Calculated properties

compound  symmetry  theory  result
MgZn3Se4 (magnesium zinc selenide)  #215  PET-OMAD-S (machine-learned potential)  unit-cell volume 186.3 Å³; number of formula units Z 1
Nb-W-Mo compound NbW3Mo2  #74  DFT (r2SCAN)  volume of the unit cell (Z = 4) 386.6 Å³
PbCdZn6Se8 (lead cadmium zinc selenide)  #111  DFT (r2SCAN)  cell volume 405.1 Å³; number of atoms in the cell 16
ZrPd12Ge2Si3  #174  DFT (PBE)  unit cell volume 275.3 Å³; number of formula units Z 1
2H-tin disulfide  #164  PET-OMAD-S+D3(BJ) (machine-learned potential)  unit cell volume (3 atoms) 63.05 Å³
K2MgSnS4 (potassium magnesium tin sulfide)  #82  r2SCAN+rVV10  volume of the unit cell 436.5 Å³; number of formula units Z 2
La-Ni compound LaNi  #63  DFT (PBE)  cell volume V 184.6 Å³; number of atoms in the cell 8
Mg2Cu3Ge  P63/mmc  DFT (r2SCAN)  volume of the unit cell (12 atoms) 173.8 Å³
BaPd2BiAs (barium palladium bismuth arsenide)  #11  DFT (r2SCAN)  volume of the conventional unit cell (Z = 2) 239.4 Å³
SiGe9  Cm  PET-MAD-S 1.6 (machine-learned potential)  unit cell volume 452.8 Å³; number of formula units Z 2
Mn3SeS2  #44  DFT (r2SCAN)  cell volume (Z = 2) 269.2 Å³; volume per atom 22.43 Å³
Li-Zn compound Li3Zn  #194  SevenNet-l3i5 (machine-learned potential)  volume of the conventional unit cell 133.0 Å³; number of formula units Z 2
Zr3Bi2N2 (zirconium bismuth nitride)  #164  DFT (r2SCAN)  cell volume 134.5 Å³; number of formula units Z 1
SrHgC2O6  #148  DFT (r2SCAN)  unit cell volume (hexagonal axes, Z = 3) 400.2 Å³; volume per atom 13.34 Å³
zinc metavanadate  #139  DFT (r2SCAN)  conventional cell volume (36 atoms) 973.4 Å³
Ca2Ba2P2S  #139  r2SCAN+rVV10  cell volume V (14 atoms) 432.0 Å³; volume per atom 30.86 Å³